First-principles data

At the r2SCAN level, AgP3O9 (space group #20) (300 K) shows a κ_L of 1.7 W m-1 K-1, a lattice contribution to thermal conductivity in the isotopically pure limit of 1.7 W m-1 K-1, a κ_L at 100 nm grain size of 1.4 W m-1 K-1, a lattice heat diffusivity of 0.77 mm²/s and a constant-volume heat capacity of 2.19 MJ/(m³ K).

According to r2SCAN, MnYSr2S5 (space group #36) (600 K) has an a-axis lattice thermal conductivity of 1.3 W m-1 K-1, a b-axis lattice thermal conductivity of 0.48 W m-1 K-1 and a lattice thermal conductivity along the c axis of 0.60 W m-1 K-1.

According to r2SCAN+U, MgMnO5P (space group #9) (300 K) has an a-axis lattice thermal conductivity of 3.9 W m-1 K-1, a b-axis lattice thermal conductivity of 4.1 W m-1 K-1 and a lattice thermal conductivity along the c axis of 4.3 W m-1 K-1.

According to r2SCAN, LaInAs2O8 (space group #82) (300 K) has a κ_L of 1.9 W m-1 K-1, a lattice contribution to thermal conductivity in the isotopically pure limit of 1.9 W m-1 K-1, a κ_L at 100 nm grain size of 1.7 W m-1 K-1, a lattice heat diffusivity of 0.76 mm²/s, a constant-volume heat capacity of 2.54 MJ/(m³ K) and a heat-capacity-weighted anharmonic linewidth-to-frequency ratio in percent of 2.9.

At the r2SCAN+U level, CaCrO5P (space group #15) (600 K) shows a κ_L of 2.2 W m-1 K-1, a lattice contribution to thermal conductivity in the isotopically pure limit of 2.2 W m-1 K-1, a κ_L at 100 nm grain size of 2.1 W m-1 K-1, a lattice heat diffusivity of 0.69 mm²/s, a constant-volume heat capacity of 3.25 MJ/(m³ K) and a heat-capacity-weighted anharmonic linewidth-to-frequency ratio in percent of 6.1.

According to r2SCAN, MgSc2S4 (space group Fd-3m) (at 600 K) has a κ_L of 4.9 W m-1 K-1, a lattice contribution to thermal conductivity in the isotopically pure limit of 4.9 W m-1 K-1, a κ_L at 100 nm grain size of 3.2 W m-1 K-1, a lattice heat diffusivity of 2.6 mm²/s, a constant-volume heat capacity of 1.86 MJ/(m³ K) and a heat-capacity-weighted anharmonic linewidth-to-frequency ratio in percent of 2.6.

According to r2SCAN, PbCaBa (space group #62) (600 K) has a κ_L of 0.77 W m-1 K-1, a lattice contribution to thermal conductivity in the isotopically pure limit of 0.77 W m-1 K-1, a κ_L at 100 nm grain size of 0.65 W m-1 K-1, a lattice heat diffusivity of 0.73 mm²/s, a constant-volume heat capacity of 1.06 MJ/(m³ K) and a heat-capacity-weighted anharmonic linewidth-to-frequency ratio in percent of 2.9.

According to r2SCAN, Cr4AlCuS8 (space group #216) (300 K) has a κ_L of 14 W m-1 K-1, a lattice contribution to thermal conductivity in the isotopically pure limit of 15 W m-1 K-1, a κ_L at 100 nm grain size of 5.6 W m-1 K-1, a lattice heat diffusivity of 7.0 mm²/s, a constant-volume heat capacity of 2.06 MJ/(m³ K) and a heat-capacity-weighted anharmonic linewidth-to-frequency ratio in percent of 0.70.

According to r2SCAN, SrHfB2O6 (space group #148) (300 K) has a κ_L of 5.0 W m-1 K-1, a lattice contribution to thermal conductivity in the isotopically pure limit of 5.0 W m-1 K-1, a κ_L at 100 nm grain size of 3.6 W m-1 K-1, a lattice heat diffusivity of 2.2 mm²/s, a constant-volume heat capacity of 2.22 MJ/(m³ K) and a heat-capacity-weighted anharmonic linewidth-to-frequency ratio in percent of 2.0.

According to r2SCAN, LaSnSbO6 (space group P312) (at 600 K) has an a-axis lattice thermal conductivity of 4.7 W m-1 K-1, a b-axis lattice thermal conductivity of 4.7 W m-1 K-1 and a lattice thermal conductivity along the c axis of 3.2 W m-1 K-1.

At the r2SCAN level, ZnBeS2 (space group Pmn21) (at 300 K) shows an a-axis lattice thermal conductivity of 24 W m-1 K-1, a b-axis lattice thermal conductivity of 18 W m-1 K-1 and a lattice thermal conductivity along the c axis of 18 W m-1 K-1.

At the r2SCAN level, gamma-lithium metaborate (600 K) shows an a-axis lattice thermal conductivity of 15 W m-1 K-1, a b-axis lattice thermal conductivity of 15 W m-1 K-1 and a lattice thermal conductivity along the c axis of 16 W m-1 K-1.

At the r2SCAN level, NiLaIO6 (space group #149) (300 K) shows an a-axis lattice thermal conductivity of 6.2 W m-1 K-1, a b-axis lattice thermal conductivity of 6.2 W m-1 K-1 and a lattice thermal conductivity along the c axis of 6.2 W m-1 K-1.

At the r2SCAN level, zircon-type CrEuO4 (600 K) shows an a-axis lattice thermal conductivity of 2.8 W m-1 K-1, a b-axis lattice thermal conductivity of 2.8 W m-1 K-1 and a lattice thermal conductivity along the c axis of 3.5 W m-1 K-1.

At the r2SCAN level, Er2SrO4 (space group #62) (600 K) shows a κ_L of 2.8 W m-1 K-1, a lattice contribution to thermal conductivity in the isotopically pure limit of 2.8 W m-1 K-1, a κ_L at 100 nm grain size of 2.3 W m-1 K-1, a lattice heat diffusivity of 1.0 mm²/s, a constant-volume heat capacity of 2.78 MJ/(m³ K) and a heat-capacity-weighted anharmonic linewidth-to-frequency ratio in percent of 5.3.

According to r2SCAN, La2ZrS5 (space group Pnma) (at 300 K) has an a-axis lattice thermal conductivity of 1.7 W m-1 K-1, a b-axis lattice thermal conductivity of 2.7 W m-1 K-1 and a lattice thermal conductivity along the c axis of 2.2 W m-1 K-1.

According to r2SCAN+U, AgNiGaF6 (space group P-31c) (at 600 K) has an a-axis lattice thermal conductivity of 1.5 W m-1 K-1, a b-axis lattice thermal conductivity of 1.5 W m-1 K-1 and a lattice thermal conductivity along the c axis of 0.65 W m-1 K-1.

According to r2SCAN+rVV10, Ba3B2S6 (space group #15) (600 K) has an a-axis lattice thermal conductivity of 1.0 W m-1 K-1, a b-axis lattice thermal conductivity of 0.93 W m-1 K-1 and a lattice thermal conductivity along the c axis of 0.83 W m-1 K-1.

According to r2SCAN, LaPS (space group #62) (300 K) (remark: metallic, and in good metals electrons carry most of the heat; the lattice part leaves out scattering by electrons, so may be too high) has an a-axis lattice thermal conductivity of 3.4 W m-1 K-1, a b-axis lattice thermal conductivity of 9.7 W m-1 K-1 and a lattice thermal conductivity along the c axis of 7.0 W m-1 K-1.

At the r2SCAN+rVV10 level, GaAgTeSe (space group #24) (300 K) shows a κ_L of 0.59 W m-1 K-1, a lattice contribution to thermal conductivity in the isotopically pure limit of 0.60 W m-1 K-1, a κ_L at 100 nm grain size of 0.54 W m-1 K-1, a lattice heat diffusivity of 0.41 mm²/s, a constant-volume heat capacity of 1.46 MJ/(m³ K) and a heat-capacity-weighted anharmonic linewidth-to-frequency ratio in percent of 5.9.

At the r2SCAN level, manganese thiochromite (space group #12) (600 K) shows an a-axis lattice thermal conductivity of 1.9 W m-1 K-1, a b-axis lattice thermal conductivity of 4.0 W m-1 K-1 and a lattice thermal conductivity along the c axis of 2.6 W m-1 K-1.

According to r2SCAN, Cu2Al6O17B4 (space group #8) (300 K) has a κ_L of 2.9 W m-1 K-1, a lattice contribution to thermal conductivity in the isotopically pure limit of 2.9 W m-1 K-1, a κ_L at 100 nm grain size of 2.1 W m-1 K-1, a lattice heat diffusivity of 1.3 mm²/s, a constant-volume heat capacity of 2.29 MJ/(m³ K) and a heat-capacity-weighted anharmonic linewidth-to-frequency ratio in percent of 3.7.

According to r2SCAN, BiTaO4 (space group Pnna) (at 600 K) has an a-axis lattice thermal conductivity of 2.5 W m-1 K-1, a b-axis lattice thermal conductivity of 2.0 W m-1 K-1 and a lattice thermal conductivity along the c axis of 1.8 W m-1 K-1.

According to r2SCAN+rVV10, In2ZnTe2S2 (space group #1) (300 K) has a κ_L of 5.4 W m-1 K-1, a lattice contribution to thermal conductivity in the isotopically pure limit of 5.5 W m-1 K-1, a κ_L at 100 nm grain size of 2.6 W m-1 K-1, a lattice heat diffusivity of 3.9 mm²/s, a constant-volume heat capacity of 1.37 MJ/(m³ K) and a heat-capacity-weighted anharmonic linewidth-to-frequency ratio in percent of 1.7.